BiCu$_3$Se$_4$ (Pmn2$_1$, orthorhombic), at T = 300 K | r2SCAN (remark: metallic, and in good metals electrons carry most of the heat; the lattice part leaves out scattering by electrons, so may be too high) | phonon thermal conductivity in the a direction inside one 100 nm grain 1.1 W/m·K | κ$_L$ along b in a single 100 nm grain 0.80 W/m·K | grain-interior phonon thermal conductivity parallel to c at 100 nm grain size 1.1 W/m·K
Sr-celsian (strontium aluminosilicate) (C2/c, monoclinic), at T = 600 K | r2SCAN | phonon thermal conductivity in the a direction inside one 100 nm grain 1.5 W/m·K | κ$_L$ along b in a single 100 nm grain 1.3 W/m·K | grain-interior phonon thermal conductivity parallel to c at 100 nm grain size 1.4 W/m·K
NaBa$_3$SbO$_6$ (R$\bar{3}$c, rhombohedral), at T = 300 K | r2SCAN | phonon thermal conductivity in the a direction inside one 100 nm grain 2.4 W/m·K | κ$_L$ along b in a single 100 nm grain 2.4 W/m·K | grain-interior phonon thermal conductivity parallel to c at 100 nm grain size 3.1 W/m·K
Ba<sub>2</sub>CuO<sub>6</sub>Te (P-1, #2), at 300 K | r2SCAN | phonon thermal conductivity in the a direction inside one 100 nm grain 1.4 W/m·K | κ$_L$ along b in a single 100 nm grain 1.2 W/m·K | grain-interior phonon thermal conductivity parallel to c at 100 nm grain size 1.3 W/m·K
Al5As2PSe3 (Pmm2), at 300 K | r2SCAN | phonon thermal conductivity in the a direction inside one 100 nm grain 12 W/m·K | κ$_L$ along b in a single 100 nm grain 4.3 W/m·K | grain-interior phonon thermal conductivity parallel to c at 100 nm grain size 5.3 W/m·K
Sm2SiO4Te (Pbcm), at 600 K | r2SCAN | phonon thermal conductivity in the a direction inside one 100 nm grain 1.3 W/m·K | κ$_L$ along b in a single 100 nm grain 1.6 W/m·K | grain-interior phonon thermal conductivity parallel to c at 100 nm grain size 1.1 W/m·K
MnO2 (I4/m), at 300 K | r2SCAN+U | phonon thermal conductivity in the a direction inside one 100 nm grain 13 W/m·K | κ$_L$ along b in a single 100 nm grain 13 W/m·K | grain-interior phonon thermal conductivity parallel to c at 100 nm grain size 54 W/m·K
Li2SrTa2O7 (Cmcm), at 300 K | r2SCAN | phonon thermal conductivity in the a direction inside one 100 nm grain 1.4 W/m·K | κ$_L$ along b in a single 100 nm grain 4.6 W/m·K | grain-interior phonon thermal conductivity parallel to c at 100 nm grain size 4.6 W/m·K